At the r2SCAN+rVV10 level, ordered In2Sn0.5Ge0.5S4 (R3m, No. 160) (remark: has imaginary modes) shows a most imaginary phonon frequency of -38 cm-1 and a highest phonon frequency of 319 cm-1.
At the DFT-r2SCAN level, Fe4 In5 Ir1 (P4/mmm, No. 123) shows a density of states within about 0.2 eV of the Fermi level of 0.776 states/eV per atom, a spin polarisation near the Fermi level of -68.39 % and a largest spin moment on one atom of 2.537 μB.
According to DFT-r2SCAN, Ca2 Pd2 Zn3 (C2/m, No. 12) has a field gradient Vzz (Ca) of -2.58 ×10²¹ V/m², a field gradient's asymmetry (Ca) of 0.42, a quadrupole coupling size (Ca) of 2.54 MHz, a highest NQR line (Ca) of 0.535 MHz, a field gradient Vzz (Pd) of 10.6 ×10²¹ V/m² and a field gradient's asymmetry (Pd) of 0.57.
At the DFT-HSE06 level, NbAsP (C2/m) (+2.4% shear strain between [001] and [010]) shows an energy relative to the unstrained cell of 3.573 meV/atom and a shear stress of 2.829 GPa.
At the DFT-r2SCAN level, Mg2In6Ga (C2/m) shows a quadrupole coupling size (Ga) of 21.3 MHz and a highest NQR line (Ga) of 11.0 MHz.
According to HSE06+BSE, ordered Hf0.25Zr0.75O2 (I-42m, No. 121) (+0.75% biaxial strain parallel to (100)) has a binding energy of the lowest direct exciton of 0.409 eV, an energy of the lowest bright exciton of 5.340 eV, an onset of strong absorption (10 per μm) of 5.202 eV, a reflectance at 589 nm of 15.59 % and a refractive index at 589 nm of 2.305.
According to r2SCAN+rVV10, Cs1 Cu1 La2 S1 Se3 (Cmcm, No. 63) has a field gradient Vzz (S) of 7.27 ×10²¹ V/m², a field gradient's asymmetry (S) of 0.35, a quadrupole coupling size (S) of 12.2 MHz and a highest NQR line (S) of 6.22 MHz.
According to r2SCAN-L, HfZr3CN3 (P3m1) (remark: doubtful: it includes the strain energy of another functional's geometry) has a formation energy of -1.59 eV per atom.